Calculated properties

Formula, Space group, Theory, Remark, Result
trigonal Li2SrO2(01-11) surface, "P-3m1, #164", band alignment in G0W0 (on r²SCAN's bands), -, "IP (G0W0, most stable surface) 5.55 eV; E_vac − E_CBM (G_0W_0) -1.38 eV"
triclinic Ca3Al3N5(10-1) surface, "P-1, #2", band alignment in G0W0 (on r²SCAN's bands), about 0.5 eV more on a face of like energy, "IP (G0W0, most stable surface) 4.27 eV; E_vac − E_CBM (G_0W_0) -0.08 eV"
orthorhombic ZnSiN2(100) surface, -, band alignment in G0W0 (on r²SCAN's bands), -, "IP (G0W0, most stable surface) 7.66 eV"